Calculations on rhombohedral ZrSe2 (zirconium diselenide) (#166) with optB88-vdW yield a volume per atom of 26.5 Å³/atom.